Computed values

- In6 La1 Y1 (No. 123): r2SCAN meta-GGA cell volume 206.4 Å³, number of atoms in the cell 8